Simulation summary

| compound | space group | theory | remark | result |
|---|---|---|---|---|
| SnPN<sub>3</sub> | P2<sub>1</sub>, No. 4 | hybrid DFT (HSE06) | - | magnetic moment 0.00 μB/formula unit |
| intermetallic YZrZn<sub>17</sub> | R3m, No. 160 | DFT (r2SCAN) | - | net moment per formula unit 0.00 μB |
| La12Ni6Au | Im-3 | DFT (r2SCAN) | - | magnetic moment 0.00 μB/formula unit |
| intermetallic NiPt | Pmma, No. 51 | MS1 | - | total spin moment 1.40 μB per formula unit |
| CLYC (cesium lithium yttrium chloride) | - | r2SCAN+rVV10 | - | total spin moment 0.00 μB/formula unit |
| lanthanum germanide (La<sub>5</sub>Ge<sub>3</sub>) | P6<sub>3</sub>/mcm, No. 193 | HSE06+D3 | - | total magnetic moment 1.55 μB/formula unit |
| intermetallic Pt<sub>2</sub>PdNi<sub>6</sub> | P4<sub>2</sub>/mnm, No. 136 | optPBE-vdW | - | total spin moment 4.93 μB per formula unit |
| intermetallic FePt<sub>2</sub>Co<sub>6</sub> | C2/m, No. 12 | hybrid DFT (HSE06) | another spin order may be lower | net moment per formula unit 15.57 μB |
| rutile manganese difluoride | - | r2SCAN+U | - | total spin moment 0.00 μB/formula unit |
| Cu<sub>2</sub>NiGeS<sub>4</sub> | Fmm2, No. 42 | WC | doubtful | total magnetic moment per formula unit 0.29 μB |
| cesium actinium uranium sulfide (Cs<sub>2</sub>AcUS<sub>4</sub>) | P2/m, No. 10 | r2SCAN+rVV10 | - | total spin moment 3.00 μB/formula unit |
| W2B3 | R-3m | r2SCAN+rVV10 | - | magnetic moment per formula unit 0.00 μB |
| TaCo2Ni | I-4m2 | DFT (r2SCAN) | - | net moment per formula unit 2.07 μB |
| ReWSe<sub>2</sub>Te<sub>2</sub> | P3m1, No. 156 | MS-PBEl | another spin order may be lower | total spin moment per formula unit 0.69 μB |
| YSn<sub>2</sub>O<sub>3</sub>Cl | P4/nmm, No. 129 | r2SCAN+rVV10 | - | total spin moment 0.00 μB/formula unit |
| intermetallic FePd<sub>4</sub>Au | Pmmm, No. 47 | AM05 | - | magnetic moment 4.11 μB per formula unit |